LiIn3 in I4/mmm / r2SCAN / unit cell volume (Z = 4) 368.0 Å³
Ta2Co3NiSi6 in R3m / r2SCAN / unit cell volume (hexagonal axes) 497.1 Å³ / number of formula units Z 3
In2NP in P3m1, no. 156 / PET-OMAD-S (machine-learned potential) / unit cell volume 80.71 Å³ / number of formula units Z 1
AgGeY in P6_3mc, no. 186 / r2SCAN / unit cell volume 126.4 Å³ / number of atoms in the cell 6
LiRh2As in Fm-3m / PET-OMat-S (machine-learned potential) / unit cell volume (Z = 4) 208.5 Å³
NbReS8Ti2 in P3m1, no. 156 / PBE+D3(BJ) / unit cell volume 217.1 Å³ / number of atoms in the cell 12
AlGaNSb in P-6m2, no. 187 / PBE / unit cell volume (Z = 1) 85.71 Å³ / volume per atom 21.43 Å³
AgGeO4Sc in I-4, no. 82 / r2SCAN / unit cell volume (Z = 2) 228.0 Å³
Sc2PSe in P4/mmm / PBEsol / unit cell volume (4 atoms) 75.12 Å³
CdI2-type nickel dioxide / r2SCAN / unit cell volume (3 atoms) 30.75 Å³
MgNiO3 in P6322 / r2SCAN+U / unit cell volume (10 atoms) 98.80 Å³
CoGe2 (cobalt digermanide) in C2/m, no. 12 / HSE03 / unit cell volume (12 atoms) 168.9 Å³
KO5TaTi in Pnma, no. 62 / HSE06 / unit cell volume 453.8 Å³ / number of formula units Z 4 / volume per atom 14.18 Å³
C2Ce2Pb in C2/c, no. 15 / r2SCANh / unit cell volume 454.0 Å³ / number of atoms in the cell 20 / volume per atom 22.70 Å³
AlAuSeTe in I2_12_12_1, no. 24 / PBEsol+D3 / unit cell volume (Z = 4) 414.6 Å³ / volume per atom 25.92 Å³
Sc2AlGaN4 in Cm / PET-MAD-S 1.6 (machine-learned potential) / unit cell volume 162.2 Å³ / number of formula units Z 2 / volume per atom 10.14 Å³
wurtzite indium arsenide in P6_3mc, no. 186 / rSCAN / unit cell volume (Z = 2) 113.4 Å³ / volume per atom 28.35 Å³
BiO6SbSnSr in R3, no. 146 / MACE-MPA-0 (machine-learned potential) / unit cell volume (hexagonal axes, 30 atoms) 517.4 Å³
Al2AsSb in R3m / PBE / unit cell volume (hexagonal axes, 12 atoms) 324.2 Å³
BaBe2O8P2 in P-3m1, no. 164 / r2SCAN / unit cell volume 164.8 Å³ / number of atoms in the cell 13
ScMgGa in P4/nmm / r2SCAN / unit cell volume (6 atoms) 121.7 Å³
H6Mg2Ru in Fm-3m, no. 225 / r2SCAN / unit cell volume (Z = 4) 288.4 Å³
N6Nb4TaZr in P3m1, no. 156 / MACE-MPA-0 (machine-learned potential) / unit cell volume 133.5 Å³ / number of formula units Z 1
F6NiPb in R-3, no. 148 / SevenNet-0 (machine-learned potential) (remark: doubtful: it relaxed to a cell whose proportions differ from the given one's by over 8%) / unit cell volume (hexagonal axes) 376.0 Å³ / number of atoms in the cell 24
Si4TaW in C2/m, no. 12 / PET-MAD-S 1.6 (machine-learned potential) / unit cell volume (Z = 2) 165.8 Å³ / volume per atom 13.82 Å³
SrGe2Br5Cl in Cm / r2SCAN / unit cell volume (18 atoms) 594.4 Å³
AlMg3N3 in P6_3/mmc, no. 194 / PET-OMat-S (machine-learned potential) / unit cell volume 197.1 Å³ / number of atoms in the cell 14
Cs3InO3 in P2_1/c, no. 14 / r2SCAN / unit cell volume (Z = 4) 707.3 Å³ / volume per atom 25.26 Å³
Al2CoIrRu2Ti2 in R3m, no. 160 / r2SCAN / unit cell volume (hexagonal axes, Z = 3) 322.8 Å³
Mo3V2 in P4/mmm, no. 123 / SevenNet-l3i5 (machine-learned potential) / unit cell volume (Z = 2) 148.7 Å³
Al2BP3 in P3m1, no. 156 / PBEsol / unit cell volume (Z = 1) 105.0 Å³
MoNb2O8 in Cmcm, no. 63 / r2SCAN+rVV10 / unit cell volume (44 atoms) 609.4 Å³